First-principles data

A15 trivanadium silicide by r2SCAN → cell volume (8 atoms) 102.3 Å³
FeV2N3 (space group P-6m2) by PBEsol → unit-cell volume 49.68 Å³, number of atoms in the cell 6
Ba2Cu2USe5 (space group C2/m) by r²SCAN+rVV10 → cell volume (Z = 2) 516.2 Å³
intermetallic LuCd₂ (space group P6/mmm) by BEEF-vdW → volume of the conventional unit cell 73.31 Å³, number of atoms in the cell 3, volume per atom 24.44 Å³
cubic antiperovskite Ca₃NBi by r2SCAN → cell volume (Z = 1) 117.3 Å³, volume per atom 23.45 Å³
h-boron nitride by r²SCAN+rVV10 → unit cell volume (Z = 2) 35.54 Å³, volume per atom 8.884 Å³
calcium gallium silicide (Ca₃Ga₂Si₂) (space group C2/m) by r2SCAN → unit cell volume 331.1 Å³, number of formula units Z 2
rock-salt zinc monosulfide (space group Fm3̄m) by r2SCAN → unit cell volume 129.8 Å³, number of atoms in the cell 8